DFT results

ZrS3 (001) (P21/m) | the study of adsorption in HSE06+D4 (starting from r2SCAN+rVV10's structures) | HSE06+D4 adsorption energy of hydrogen 1.08 eV
Ti3SiN2 (10-10) (P63/mmc) | the study of adsorption in HSE06+D4 (starting from r2SCAN's structures) | HSE06+D4 adsorption energy of hydrogen -0.23 eV | OH adsorption energy (HSE06+D4) -1.33 eV | E_ads(H) − E_ads(OH) (HSE06+D4) 1.10 eV
La2MgRu2 (301) (P4/mbm) | the study of adsorption in HSE06+D4 (starting from r2SCAN's structures) (remark: on one of two sides that nearly tie) | HSE06+D4 adsorption energy of hydrogen -1.037 eV